First-principles data

Ba2GeO2S2 in P21/m / r²SCAN / electron Fröhlich parameter αe: 2.69 / electron polaron binding energy Ep: 95 meV / electron polaron mass: 1.1 m_e / αh: 4.69 / hole polaron binding energy: 173 meV / averaged LO-phonon energy ELO: 34 meV
MgSe2Zr in #194 / r²SCAN / electron Fröhlich parameter αe: 0.247 / electron polaron binding energy Ep: 8.1 meV / electron polaron mass: 0.66 m_e / averaged LO-phonon energy ELO: 34 meV
half-Heusler TaCoSn in F-43m / r²SCAN / electron Fröhlich parameter αe: 0.377 / electron polaron binding energy Ep: 14 meV / electron polaron mass: 1.3 m_e / αh: 0.380 / hole polaron binding energy: 15 meV / polaron effective mass mp* (holes): 1.4 m_e
Cs4CaMg3F12 in R-3m / r²SCAN / electron Fröhlich parameter αe: 4.00 / electron polaron binding energy Ep: 161 meV / electron polaron mass: 1.2 m_e / αh: 27.7 / averaged LO-phonon energy ELO: 38 meV
rhombohedral Br6Cs4Pb / r2SCAN+rVV10 and r2SCAN / electron Fröhlich parameter αe: 6.14 / averaged LO-phonon energy ELO: 15 meV
CuDyO8W2 in #2 / r²SCAN / electron Fröhlich parameter αe: 3.45 / electron polaron binding energy Ep: 175 meV / electron polaron mass: 4.0 m_e / αh: 4.49 / hole polaron binding energy: 232 meV / polaron effective mass mp* (holes): 9.7 m_e
Ca3O12SrTi4 in #6 / r²SCAN / electron Fröhlich parameter αe: 2.37 / electron polaron binding energy Ep: 205 meV / averaged LO-phonon energy ELO: 84 meV
Cl2O2W in #26 / r2SCAN+rVV10 and r2SCAN / electron Fröhlich parameter αe: 1.85 / electron polaron binding energy Ep: 118 meV / αh: 2.88 / hole polaron binding energy: 193 meV / polaron effective mass mp* (holes): 4.4 m_e / averaged LO-phonon energy ELO: 64 meV
wurtzite ILi / r2SCAN+rVV10 and r2SCAN / electron Fröhlich parameter αe: 1.23 / electron polaron binding energy Ep: 52 meV / electron polaron mass: 0.44 m_e / αh: 2.65 / hole polaron binding energy: 115 meV / polaron effective mass mp* (holes): 3.2 m_e
O6Sb2Sr in #193 / r²SCAN / electron Fröhlich parameter αe: 2.03 / electron polaron binding energy Ep: 120 meV / electron polaron mass: 0.64 m_e / αh: 4.44 / hole polaron binding energy: 278 meV / averaged LO-phonon energy ELO: 58 meV
LaMoN3 in #161 / r²SCAN / electron Fröhlich parameter αe: 1.04 / electron polaron binding energy Ep: 72 meV / electron polaron mass: 1.1 m_e / αh: 1.16 / hole polaron binding energy: 79 meV / polaron effective mass mp* (holes): 1.6 m_e
beta-NaFeO2-type InLiS2 / r²SCAN / electron Fröhlich parameter αe: 0.914 / electron polaron binding energy Ep: 39 meV / electron polaron mass: 0.40 m_e / αh: 1.78 / hole polaron binding energy: 76 meV / polaron effective mass mp* (holes): 1.9 m_e